compound & space group & functional & result \\
\hline
MoNb$_{14}$Ta & P4/mmm & r2SCAN meta-GGA & mean Bader basin volume V$_{Bader}$ of Ta 19.4 Å³; mean Bader basin volume V$_{Bader}$ of Nb 17.6 Å³; mean Bader basin volume V$_{Bader}$ of Mo 19.6 Å³ \\
NiAl2O4 & Imma & r2SCAN+U & mean Bader basin volume V$_{Bader}$ of Ni 10.5 Å³; mean Bader basin volume V$_{Bader}$ of Al 3.2 Å³; mean Bader basin volume V$_{Bader}$ of O 12.3 Å³ \\
BiCuMo$_{2}$O$_{8}$ & P1 & r2SCAN meta-GGA & mean Bader basin volume V$_{Bader}$ of Bi 17.4 Å³; mean Bader basin volume V$_{Bader}$ of Cu 13.3 Å³; mean Bader basin volume V$_{Bader}$ of Mo 9.1 Å³; mean Bader basin volume V$_{Bader}$ of O 13.6 Å³ \\
Pa$_{2}$Se$_{7}$Sn$_{2}$ & Imm2 & r2SCAN+rVV10 & mean Bader basin volume V$_{Bader}$ of Pa 19.7 Å³; mean Bader basin volume V$_{Bader}$ of Sn 23.0 Å³; mean Bader basin volume V$_{Bader}$ of Se 27.3 Å³ \\
CdCl$_{8}$K$_{3}$Na$_{3}$ & R$\bar{3}$m & r2SCAN+rVV10 & mean Bader basin volume V$_{Bader}$ of K 20.8 Å³; mean Bader basin volume V$_{Bader}$ of Na 9.3 Å³; mean Bader basin volume V$_{Bader}$ of Cd 16.0 Å³; mean Bader basin volume V$_{Bader}$ of Cl 34.8 Å³ \\
LaRuAl5 & P4/mmm & r2SCAN meta-GGA & mean Bader basin volume V$_{Bader}$ of La 21.7 Å³; mean Bader basin volume V$_{Bader}$ of Ru 38.1 Å³; mean Bader basin volume V$_{Bader}$ of Al 15.3 Å³ \\
C$_{12}$H$_{16}$Cl$_{2}$CuN$_{4}$O$_{4}$ & P2$_{1}$/c & r2SCAN+rVV10 & mean Bader basin volume V$_{Bader}$ of N 14.5 Å³; mean Bader basin volume V$_{Bader}$ of H 4.1 Å³; mean Bader basin volume V$_{Bader}$ of Cu 9.4 Å³; mean Bader basin volume V$_{Bader}$ of C 9.6 Å³; mean Bader basin volume V$_{Bader}$ of O 17.4 Å³; mean Bader basin volume V$_{Bader}$ of Cl 33.0 Å³ \\
C15H9Br2NO3 & P-1 & r2SCAN+rVV10 & mean Bader basin volume V$_{Bader}$ of C 10.2 Å³; mean Bader basin volume V$_{Bader}$ of H 6.5 Å³; mean Bader basin volume V$_{Bader}$ of O 15.4 Å³; mean Bader basin volume V$_{Bader}$ of N 7.3 Å³; mean Bader basin volume V$_{Bader}$ of Br 37.0 Å³ \\
CdSr$_{4}$Zn & P4/mmm & r2SCAN meta-GGA & mean Bader basin volume V$_{Bader}$ of Sr 31.0 Å³; mean Bader basin volume V$_{Bader}$ of Cd 57.0 Å³; mean Bader basin volume V$_{Bader}$ of Zn 52.8 Å³ \\
Au$_{3}$GeLa$_{2}$ & Pmm2 & r2SCAN meta-GGA & mean Bader basin volume V$_{Bader}$ of La 21.7 Å³; mean Bader basin volume V$_{Bader}$ of Au 26.1 Å³; mean Bader basin volume V$_{Bader}$ of Ge 22.4 Å³ \\
EuHI & P4/nmm & r2SCAN+rVV10 & mean Bader basin volume V$_{Bader}$ of Eu 20.6 Å³; mean Bader basin volume V$_{Bader}$ of H 10.0 Å³; mean Bader basin volume V$_{Bader}$ of I 43.1 Å³ \\
GeInSe$_{5}$Sr$_{2}$ & Cmc2$_{1}$ & r2SCAN+rVV10 & mean Bader basin volume V$_{Bader}$ of Sr 19.4 Å³; mean Bader basin volume V$_{Bader}$ of In 18.2 Å³; mean Bader basin volume V$_{Bader}$ of Ge 16.5 Å³; mean Bader basin volume V$_{Bader}$ of Se 32.9 Å³ \\
AgRh$_{2}$Zr$_{3}$ & P4/mmm & r2SCAN meta-GGA & mean Bader basin volume V$_{Bader}$ of Zr 14.4 Å³; mean Bader basin volume V$_{Bader}$ of Rh 22.2 Å³; mean Bader basin volume V$_{Bader}$ of Ag 23.2 Å³ \\
B$_{2}$CaPd$_{7}$Sr$_{2}$ & R$\bar{3}$m & r2SCAN meta-GGA & mean Bader basin volume V$_{Bader}$ of Sr 18.4 Å³; mean Bader basin volume V$_{Bader}$ of Ca 12.9 Å³; mean Bader basin volume V$_{Bader}$ of Pd 20.4 Å³; mean Bader basin volume V$_{Bader}$ of B 7.5 Å³ \\
Y6Si5 & Ibam & r2SCAN meta-GGA & mean Bader basin volume V$_{Bader}$ of Y 16.6 Å³; mean Bader basin volume V$_{Bader}$ of Si 32.5 Å³ \\
In$_{5}$NbRu$_{6}$ & Cmmm & r2SCAN meta-GGA & mean Bader basin volume V$_{Bader}$ of Nb 12.9 Å³; mean Bader basin volume V$_{Bader}$ of Ru 17.9 Å³; mean Bader basin volume V$_{Bader}$ of In 14.9 Å³ \\